At the r2SCAN+rVV10 level, Ag3In2GaSe6 (space group C2) shows a hole mass (along b) of 0.35 m_e, a hole mass (at 17° from a) of 0.84 m_e and a hole mass (at 17° from the normal to the ab plane) of 0.85 m_e.
According to r2SCAN+rVV10, triclinic Cs₂LiPS₄ (space group P1̄) has a hole mass (at 26° from a) of 2.4 m_e, a hole mass (at 10° from [11−1]) of 3.5 m_e and a hole mass (at 23° from b) of 10 m_e.
At the r2SCAN+rVV10 level, triclinic C₇H₁₀Al₃FNO₁₂P₃ (space group P1̄) shows a hole mass (at 6° from b) of 26 m_e.
According to r2SCAN meta-GGA, trigonal calcium tantalum niobium oxide (CaTaNbO₆) (space group P3̄1c) has a hole mass (in the ab plane) of 3.8 m_e and a hole mass (along c) of 3.2 m_e.
At the r2SCAN+rVV10 level, K2As2Se3S (space group P1) shows a hole mass (at 18° from c) of 1.2 m_e, a hole mass (at 13° from a) of 3.3 m_e and a hole mass (at 14° from the normal to the ac plane) of 14 m_e.
At the r2SCAN meta-GGA level, orthorhombic La₂OSeCl₂ (space group Pmc2₁) shows a hole mass (along c) of 0.30 m_e and a hole mass (along a) of 2.5 m_e.
At the r2SCAN+U level, orthorhombic indium tungsten oxide (InWO₄) (space group Cmmm) shows a hole mass (along c) of 0.54 m_e, a hole mass (along b) of 2.5 m_e and a hole mass (along a) of 4.0 m_e.
According to r2SCAN+rVV10, trigonal lithium indium neptunium chloride (LiInNpCl₆) (space group P3̄1c) has a hole mass (in the ab plane) of 1.8 m_e and a hole mass (along c) of 0.92 m_e.
According to r2SCAN+rVV10, tetragonal silver copper aluminum telluride (AgCuAl₂Te₄) (space group I4̄2m) has a hole mass (in the ab plane) of 0.50 m_e and a hole mass (along c) of 0.57 m_e.
According to r2SCAN meta-GGA, rhombohedral K₂HF (space group R3̄m) has a hole mass (in the ab plane) of 3.2 m_e.
According to r2SCAN+rVV10, tetragonal Fr₂IF (space group P4/nmm) has a hole mass (in the ab plane) of 3.8 m_e and a hole mass (along c) of 27 m_e.
At the r2SCAN meta-GGA level, tetragonal zinc aluminum sulfide (space group P4̄2m) shows a hole mass (in the ab plane) of 0.86 m_e and a hole mass (along c) of 5.0 m_e.
At the r2SCAN+rVV10 level, monoclinic C₅H₈O₃ (space group C2/c) shows a hole mass (at 6° from [10−1]) of 2.8 m_e, a hole mass (along b) of 3.8 m_e and a hole mass (at 23° from the normal to the ab plane) of 8.0 m_e.
At the r2SCAN+rVV10 level, K2LiPaS4 (space group P2/m) shows a hole mass (at 11° from a) of 1.9 m_e, a hole mass (at 11° from the normal to the ab plane) of 2.7 m_e and a hole mass (along b) of 3.8 m_e.
According to r2SCAN+rVV10, triclinic C₁₀H₂₀O₇ (space group P1̄) has a hole mass (along [101]) of 1.6 m_e, a hole mass (at 8° from [1−10]) of 16 m_e and a hole mass (at 6° from [11−1]) of 42 m_e.
According to r2SCAN meta-GGA, rhombohedral ScInSeS (space group R3m) has a hole mass (in the ab plane) of 0.86 m_e and a hole mass (along c) of 0.16 m_e.
At the r2SCAN+rVV10 level, CaLaSbTe (space group R3m) shows a hole mass (in the ab plane) of 0.67 m_e and a hole mass (along c) of 0.64 m_e.
At the r2SCAN meta-GGA level, Sc2S3 (space group C2/c) shows a hole mass (at 4° from c) of 0.31 m_e, a hole mass (along b) of 0.85 m_e and a hole mass (at 4° from the normal to the bc plane) of 1.2 m_e.
At the r2SCAN meta-GGA level, triclinic Na₆(AsF₆)F₆ (space group P1̄) shows a hole mass (at 3° from [011]) of 34 m_e.
According to r2SCAN+rVV10, C7H17NaO10 (space group P21) has a hole mass (at 20° from [101]) of 20 m_e, a hole mass (along b) of 35 m_e and a hole mass (at 10° from [10−1]) of 48 m_e.
At the r2SCAN+rVV10 level, tetragonal Cd₂GeTe₄ (space group I4̄) shows a hole mass (in the ab plane) of 0.45 m_e and a hole mass (along c) of 0.51 m_e.
According to r2SCAN meta-GGA, orthorhombic yttrium tungsten oxide (Y₂W₂O₉) (space group Pbcn) has a hole mass (along b) of 0.91 m_e and a hole mass (along c) of 4.4 m_e.
At the r2SCAN+rVV10 level, orthorhombic C₃H₁₀N₂O₂ (space group Pna2₁) shows a hole mass (along c) of 4.0 m_e and a hole mass (along b) of 5.0 m_e.
At the r2SCAN meta-GGA level, monoclinic BaTeS₂O₈ (space group C2/m) shows a hole mass (along b) of 7.5 m_e, a hole mass (at 4° from a) of 8.8 m_e and a hole mass (at 4° from the normal to the ab plane) of 19 m_e.
At the r2SCAN meta-GGA level, TlPO3 (space group P-421c) shows a hole mass (in the ab plane) of 1.2 m_e and a hole mass (along c) of 3.7 m_e.
At the r2SCAN+rVV10 level, triclinic C₁₃H₁₄O₆ (space group P1̄) shows a hole mass (along a) of 3.2 m_e and a hole mass (at 2° from the normal to the ab plane) of 46 m_e.
At the r2SCAN+U level, tetragonal manganese zirconium tin oxide (MnZrSnO₆) (space group P4₂nm) shows a hole mass (in the ab plane) of 1.8 m_e and a hole mass (along c) of 2.0 m_e.
According to r2SCAN+U, Ni2CoTeO6 (space group R3) has a hole mass (in the ab plane) of 4.4 m_e and a hole mass (along c) of 43 m_e.
According to r2SCAN+U, monoclinic calcium nickel oxide (CaNi₂O₄) (space group C2/m) has a hole mass (along b) of 0.98 m_e, a hole mass (along a) of 1.4 m_e and a hole mass (normal to the ab plane) of 35 m_e.
According to r2SCAN+rVV10, CsKLiBr3 (space group Cmcm) has a hole mass (along a) of 1.7 m_e, a hole mass (along b) of 5.0 m_e and a hole mass (along c) of 39 m_e.
At the r2SCAN+rVV10 level, tetragonal cesium mercury sulfide (Cs₂Hg₆S₇) (space group P4₂nm) shows a hole mass (in the ab plane) of 3.6 m_e and a hole mass (along c) of 0.34 m_e.
According to r2SCAN meta-GGA, monoclinic SrS₃O₉ (space group P2₁) has a hole mass (at 14° from the normal to the ab plane) of 8.6 m_e, a hole mass (along b) of 13 m_e and a hole mass (at 14° from a) of 18 m_e.